Hf3BN2 [Immm, #71], H at an interstitial site
functional: DFT-r2SCAN
E_b of one added H atom: -0.78 eV
ΔV on adding one H atom: 2.0 Å^3
total magnetic moment of the cell with one extra H atom relative to the pristine cell: 0.00 μB

Al5Ge [Cmmm, #65], H at an interstitial site
functional: DFT-r2SCAN
remark: sensitive to the k-mesh
E_b of one added H atom: -0.78 eV